Simulation summary

## IrZn<sub>4</sub>C<sub>3</sub> (space group #7)
r2SCAN results
E<sub>form</sub>: -0.1 eV per atom

## Mo(100) contact to SrTe(100)
r2SCAN+rVV10 with HSE06 band edges results
remark: this method failed a lab check: a barrier's change between two metals on one substrate
barrier height Φ<sub>Bn</sub>: 0.272 eV
barrier height Φ<sub>Bp</sub>: 1.93 eV